Hg2CuTi-type Ti2MnGa, double counting: fixed, bands: pbesol, kelvin: 300 by PBEsol+DMFT at 300 K with a fixed double counting → smaller of the magnetic-ion shares of the valence and conduction band edge states in DMFT, taken as 0 when no gap exists or a wide band sets it 0.00 %
orthorhombic Ru2RhPt in No. 51 by DFT-r2SCAN → reflectance at 450 nm 75 %, reflectance at 550 nm 78 %, reflectance at 633 nm 80 %, reflectance at 650 nm 80 %
trigonal Bi4SiSe7 in No. 164 by r2SCAN+rVV10 → effective mass of electrons 0.22 m_0
marcasite-type NiSb2 (101) grown on cubic CaS (100) by r2SCAN+rVV10 (remark: this method failed a lab check: work of separation) → work of separation (WoS) 0.41 J/m2